Simulation summary

When AgMg₄(AsO₄)₃ [I4̄2d] is calculated with DFT-r2SCAN, the electron DOS mass mde is 0.40 m0, the effective density of states at the conduction band edge at 300 K is 6.2e+18 per cm³, the energy separation to the next conduction band is 1.52 eV, the hole mass is 9.6 m0, the density of states effective mass of holes is 13 m0 and the 300 K effective density of valence-band states NV is 1.2e+21 per cm³.